According to LDA, rock-salt CsCl (Fm-3m) has a bulk modulus of 20 GPa. Experimentally, CsCl (Pm-3m) has a bulk modulus of 18 GPa (static compression). At the r2SCAN level, K2MgSnO4 (I-4) shows a bulk modulus of 51 GPa. According to r2SCAN, Ta3ReS6 (P63/mcm) has a bulk modulus of 136 GPa. At the r2SCAN level, Gd4N2Se3 (C2/m) shows a bulk modulus of 69 GPa. According to PET-MAD-S 1.6 (machine-learned potential), TiRuAgCu (I-4m2) has a bulk modulus of 158 GPa. According to PBE, A15 V3Rh has a bulk modulus of 217 GPa. At the r²SCAN+rVV10 level, LiBeN (Pmn21) shows a bulk modulus of 112 GPa. At the PBE level, L12 ScAl3 (Pm-3m) shows a bulk modulus of 87 GPa. As measured, ScAl3 (Pm-3m) has a bulk modulus of 99 GPa (L1_2, 298 K). At the LDA level, LiAu3 (Pm-3m) shows a bulk modulus of 145 GPa. According to r2SCAN, DyRh3B2 (P6/mmm) has a bulk modulus of 228 GPa. According to PBEsol, CaGaGeH (P3m1) has a bulk modulus of 56 GPa. At the PBEsol level, TlSbO3 (R-3) shows a bulk modulus of 33 GPa. At the MACE-MPA-0 (machine-learned potential) level, ZnTeO4 (P2/c) shows a bulk modulus of 116 GPa. According to PET-OMAD-S (machine-learned potential), rocksalt RbBr (Fm-3m) (at 4.5 GPa) has a bulk modulus of 35 GPa. Experimentally, RbBr (Fm-3m) at ambient pressure has a bulk modulus of 13.24 GPa (298 K, isothermal). According to PBE, YCrO3 (Pnma) has a bulk modulus of 189 GPa. Experimentally, YCrO3 (Pnma) has a bulk modulus of 208 GPa (GdFeO3-type perovskite, isothermal, from high-pressure compression). At the PET-OMAD-S (machine-learned potential) level, hcp Hf (P63/mmc) (at 4.5 GPa) shows a bulk modulus of 111 GPa. Measurements on Hf (hexagonal, P63/mmc) at ambient pressure find a bulk modulus of 110 GPa. At the r2SCAN level, LuAP (LuAlO3) shows a bulk modulus of 221 GPa. According to PET-OMat-S (machine-learned potential), TaNbSe8 (P422) has a bulk modulus of 51 GPa. According to r2SCAN, Ti2VC3 (P-3m1) has a bulk modulus of 283 GPa. According to PBEsol, rocksalt CsBr has a bulk modulus of 13 GPa. Measurements on CsBr (CsCl type, Pm-3m) find a bulk modulus of 15.5 GPa (mean cation polyhedral modulus, equals crystal's by symmetry). According to PBEsol, B20 PtAl (P213) (at 2.5 GPa) has a bulk modulus of 215 GPa. According to PBEsol, TiAgPt2 (P-6m2) has a bulk modulus of 184 GPa. At the MACE-MPA-0 (machine-learned potential) level, Rh2CuAl (Pmm2) shows a bulk modulus of 183 GPa. According to PBE, CuBe3 (R3m) has a bulk modulus of 134 GPa. At the MACE-MPA-0 (machine-learned potential) level, hexagonal NiSb shows a bulk modulus of 109 GPa. At the PBEsol level, sphalerite-type CdTe (+1% (001) biaxial strain) shows a bulk modulus of 40 GPa. As measured, unstrained CdTe (cubic ZnS type, F-43m) has a bulk modulus of 42 GPa (mean cation polyhedral modulus, equals crystal's by symmetry). At the r²SCAN+rVV10 level, AuMo2S4Cl (Pmm2) shows a bulk modulus of 40 GPa. At the PET-OMAD-S (machine-learned potential) level, CsCl-type RhGa shows a bulk modulus of 188 GPa. According to PBEsol, VMoC (P3m1) has a bulk modulus of 262 GPa. At the PBEsol level, MoAs (I41md) shows a bulk modulus of 205 GPa. At the r²SCAN+rVV10 level, AgAu2I3 (C2/m) shows a bulk modulus of 17 GPa. According to PBE, YIr2Ga2 (P4/nmm) has a bulk modulus of 141 GPa.